DFT results

| crystal | symmetry | functional | remark | result |
|---|---|---|---|---|
| iron tetrafluoride (FeF₄) | I4₁/amd | r2SCAN+U | - | degree of spin polarisation of a current flowing in the best direction 0.00 %; largest altermagnetic band splitting 0.00 eV; mean altermagnetic band splitting 0.000 eV; energy gain of the most stable altermagnetic configuration over the lowest non-altermagnetic one 0.0 meV per magnetic atom |
| Co4Ga3Ge | Im-3m | DFT (r2SCAN) | not an altermagnet | degree of spin polarisation of a current flowing in the best direction 0.00 %; largest altermagnetic band splitting 0.00 eV; mean altermagnetic band splitting 0.000 eV |
| rhombohedral chromium(III) sulfide | - | DFT (r2SCAN) | - | degree of spin polarisation of a current flowing in the best direction 0.00 %; largest altermagnetic band splitting 0.00 eV; mean altermagnetic band splitting 0.000 eV |
| cupric oxide (CuO) | P4₂/mmc | DFT (r2SCAN) | - | degree of spin polarisation of a current flowing in the best direction 0.00 %; largest altermagnetic band splitting 0.00 eV; mean altermagnetic band splitting 0.000 eV; energy gain of the most stable altermagnetic configuration over the lowest non-altermagnetic one -15.4 meV per magnetic atom |
| MgMo₂O₄ | Fd-3m | r2SCAN+U | not an altermagnet | degree of spin polarisation of a current flowing in the best direction 0.00 %; largest altermagnetic band splitting 0.00 eV; mean altermagnetic band splitting 0.000 eV |